First-principles data

r2SCAN meta-GGA gives MnIrS3 in R-3 a lattice vibrational entropy at 50 K of 10.5 J/(mol K), a lattice vibrational entropy at 100 K of 37.0 J/(mol K), a lattice vibrational entropy at 200 K of 91.5 J/(mol K), a lattice vibrational entropy at 298 K of 133.5 J/(mol K), a lattice vibrational entropy at 600 K of 215.5 J/(mol K) and a lattice vibrational entropy at 1000 K of 278.0 J/(mol K).